Computed values

When YNi2 in Fd-3m is calculated with TM, the conventional cell volume (24 atoms) is 357.4 Å³.
When ScInAlN3 in P3m1 is calculated with DFT-r2SCAN, the volume of the conventional unit cell (Z = 1) is 64.82 Å³.
We ran DFT-r2SCAN on HgBe3S2Se2 in Pmm2 and found that its volume of the conventional unit cell is 146.8 Å³ and its number of atoms in the cell is 8.
We ran DFT-PBEsol on Nb5Se8 in C2/m and found that its unit cell volume is 522.1 Å³ and its number of formula units Z is 2.
We ran DFT-r2SCAN on BaGe5 in P6/mmm and found that its unit-cell volume is 137.1 Å³, its number of formula units Z is 1 and its volume per atom is 22.85 Å³.
We ran r2SCAN+rVV10 on Sc(OH)2Br in C2/c and found that its volume of the unit cell is 704.2 Å³ and its number of formula units Z is 8.
We ran r2SCAN+rVV10 on Mn6C2O in P4_2/mnm and found that its volume of the unit cell is 196.2 Å³, its number of formula units Z is 2 and its volume per atom is 10.90 Å³.
We ran PET-OMat-S (machine-learned potential) on Hf3SiN4 in Pm-3m and found that its volume of the conventional unit cell (8 atoms) is 92.25 Å³ and its volume per atom is 11.53 Å³.
We ran DFT-HSE06 on Ba2ZnBi2 in Ibam and found that its volume of the unit cell is 759.0 Å³, its number of atoms in the cell is 20 and its volume per atom is 37.95 Å³.
We ran PET-OMAD-S (machine-learned potential) on InAl2N2P in P3m1 and found that its conventional cell volume (Z = 1) is 90.93 Å³.
We ran DFT-r2SCAN on Cu2Al2O5 in P-1 and found that its unit cell volume (Z = 8) is 707.8 Å³.
We ran r2SCAN+rVV10 on RbInICl in R3m and found that its unit-cell volume (hexagonal axes) is 465.1 Å³ and its number of formula units Z is 3.
When Ta5Nb3Pt2 in Amm2 is calculated with DFT-PBEsol, the unit cell volume (20 atoms) is 340.7 Å³ and the volume per atom is 17.03 Å³.
We ran DFT-HSE06 on Lu3AlO6 in Cmc2_1 and found that its unit cell volume is 498.8 Å³, its number of formula units Z is 4 and its volume per atom is 12.47 Å³.
When CuGeNO in Pmmn is calculated with r2SCANh+SOC, the volume of the conventional unit cell (Z = 2) is 81.24 Å³.
When BaSrZn2SiGe in P3m1 is calculated with DFT (LDA), the conventional cell volume (6 atoms) is 144.2 Å³.